First-principles data

According to r2SCAN, Ir2TaHfLa [I-4m2] has an elastic constant (C11) of 242 GPa, an elastic constant (C12) of 115 GPa, an elastic constant (C13) of 114 GPa, an elastic constant (C33) of 201 GPa, an elastic constant (C44) of 35.1 GPa and an elastic constant (C66) of 68.8 GPa. At the r2SCAN level, the (101) surface of GaCo4Fe [C2/m] shows a surface energy of 2.20 J/m². According to HSE06, a H–C defect pair (H_i–C_Si) in zinc blende Si0.5Ge0.5 [F-43m] (chemically ordered alloy) (remark: C_Si–H_i can rearrange into a lower defect) has a net spin moment (charge 0) of 1 μB. At the r2SCAN+rVV10 level, the (110) surface of Sc5Sb4Te [I4/m] (ending in ScTe over ScSb and, on the other side, ending in ScSb over ScSb and ScSb) shows a mean surface energy of 0.97 J/m² and a mean tensile surface stress averaged over directions of 0.9 N/m. At the r2SCAN with HSE06 band edges level, F on the O site (F_O) in ordered In1.5Ga0.5O3 [Ia-3] (Δμ at the growth limit of lowest defect ΔH_f) (remark: further charges may be stable) shows a formation energy with Fermi level at valence band top (charge +1) of -2.79 eV and a formation energy with Fermi level at valence band top (charge 0) of -0.07 eV. According to r2SCAN+rVV10, Pu2SrCs3Br9 [P-3m1] has a magnetic moment of 0.80 μB per atom. According to r2SCAN, Al2CuRh4Fe [P4/mmm] (remark: metallic, and in good metals electrons carry most of the heat) has a bulk over shear modulus of 2.17, a longitudinal sound speed of 6.12 km/s, a transverse sound speed of 3.27 km/s, a mean sound speed of 3.66 km/s, a Debye temperature of 462 K and a minimum lattice thermal conductivity of 1.3 W/(m K). According to r2SCAN+rVV10, Zn on the Li site (Zn_Li) (6-fold site) in CoMgLi2F6 [R3] (on 1 of 8 sublattice sites) has a net spin moment of the cell of 11 μB and a largest spin moment on one atom of 2.595 μB. At the r2SCAN, for the best-conducting or the mean polarisation level, Al2PdCuO4 [R-3m] shows a photon energy at which transitions between bands give an ε2 of 1 for the best-conducting or the mean polarisation of 0.62 eV. According to r2SCAN, NiAl/CdSe(000-1) has an interface energy of 1.09 J/m². At the r2SCAN level, Cr4AlNiS8 [F-43m] shows a nearest neighbours (Ni–S) of 2.23 Å, a nearest neighbours (Al–S) of 2.27 Å and a nearest neighbours (Cr–S) of 2.37 Å. According to r2SCAN, La2Y2O4TeSe [Amm2] (+2% biaxial strain in the (001) plane) has an energy relative to the unstrained cell of 9.203 meV/atom and a mean in-plane stress, positive in tension of 3.562 GPa.